According to r2SCAN, Rb4SrCd3F12 (space group Im-3m) has an effective mass of electrons of 0.52 m0.